First-principles data

CsTlZrF6 in P312 | HSE06+BSE | EB of the lowest-lying direct exciton 1.910 eV | energy of the first bright exciton 4.473 eV | RI at 589 nm (incl. excitons) 1.626
Y3S4 in #65 | r2SCAN | product λ⟨ω²⟩ of EPC constant and mean square phonon frequency in r2SCAN, with any SOC correction 145 meV² | Allen–Dynes logarithmic average frequency 20.8 meV
W3V4 in #139 | PET-OMat-S (machine-learned potential) | single-crystal elastic constant C44 36.36 GPa | Hill-averaged Poisson ratio 0.388 | speed of sound (longitudinal, polycrystalline) 4.869 km s⁻¹ | polycrystalline transverse sound velocity 2.086 km s⁻¹ | θD from the mean sound velocity 287.3 K
CdMgSe2 in #115 | r2SCAN+rVV10 | ΔHf -1.09 eV/atom
Pb2Hg2S3Se in R3m | HSE06 | ρ 8.064 g/cm3 | avg. NN distance rNN 2.720 angstrom | unit-cell edge length a 4.159 angstrom | c lattice constant 40.86 angstrom | mean Hg–neighbor distance (6 nearest neighbors) 2.885 angstrom
TbAs(100)/BaBr2(001) interface | r2SCAN+rVV10 with HSE06 band edges (remark: this method failed a lab check: a barrier's change between two metals on one substrate; 4f levels left out) | Schottky barrier Φn 2.03 eV | Schottky barrier Φp 3.16 eV
VAl2MnTeSe4 in #6 | r2SCAN | incompressibility 27 GPa
VLiO2 in #12, at 600 K | r2SCAN+U | frequency below which phonons contribute 50% of κL in 100 nm grains 171 cm^-1 | frequency below which phonons contribute 90% of κL in 100 nm grains 461 cm^-1
AlInYLa in #216, on the lattice of LaYInZn | rev-vdW-DF2 | density of states N(E) averaged over approximately EF ± 0.2 eV 0.454 states/eV per atom | mean Fermi velocity ⟨vF⟩ 4.599 10⁵ m/s
ZnSr2As in #38 | r2SCAN+rVV10 | electron occupation of the 3d subshell per zinc atom 10 | barycentre of the filled part of the Zn 3d band referenced to the Fermi energy -7.47 eV | electron occupation of the 4s subshell per arsenic atom 1.8 | barycentre of the filled part of the As 4s band referenced to the Fermi energy -10.91 eV | electron occupation of the 4p subshell per arsenic atom 4.9 | barycentre of the filled part of the As 4p band referenced to the Fermi energy -2.61 eV
Sc3Zn2Al6Ge in Pmmm | PBEsol | mean atomic volume 16.5 Å³/atom
SnSSe in #186, ultrathin sheet, 2 layers | r2SCAN+D3(BJ) | cleaving energy 0.30 J m-2
disodium trititanate (Na2Ti3O7) in #11 | r2SCAN, harmonic | highest zone-center phonon frequency with LO-TO splitting 955 cm^-1
SnAu2Sb2 in #166 | HSE06 (remark: doubtful: it includes the strain energy of another functional's geometry) | ΔHf -0.01 eV/atom
NiCoFe2B4 in #6, Pm order | PBEsol (remark: doubtful: it relaxed to a cell whose proportions differ from the given one's by over 8%) | mean atomic volume 7.7 Å³/atom
HfCe3Li3S8 in #166 | r2SCAN | electric field gradient Vzz at Li 0.036 ×10²¹ V/m² | EFG asymmetry parameter η at the Li site 0.62 | Li NQCC (absolute value) 0.035 MHz | highest Li NQR frequency 0.018 MHz | electric field gradient Vzz at Hf 0.049 ×10²¹ V/m² | EFG asymmetry parameter η at the Hf site 0.01